Simulation summary

SnSr in Cmcm, no. 63
functional: r2SCAN
remark: metallic, and in good metals electrons carry most of the heat
electronic heat conductivity λe at 300 K by the Wiedemann–Franz–Lorenz law: 16 W/(m K)
ratio of bulk modulus to shear modulus: 1.54
longitudinal sound velocity: 3.70 km/s
transverse speed of sound: 2.19 km/s
average sound velocity: 2.42 km/s
θD: 221 K
κ_min: 0.42 W/(m K)

rock salt SrTe
functional: derived from HSE06, and from the Bethe-Salpeter equation (on r²SCAN's bands, from G0W0's gap), with any spin-orbit correction
E_opt (lowest bright exciton, with any SOC correction): 3.65 eV

AlIn3N4 in Cm, no. 8, point defect N_i, in equilibrium with the phases into which the crystal would decompose
functional: r²SCAN with HSE06 band edges
defect formation energy of the 0 charge state for EF at the valence band edge: 2.96 eV

Cl15RuZr6 in Im-3m, no. 229
functional: r²SCAN+rVV10
Fermi-level density of states: 0.41 per eV per atom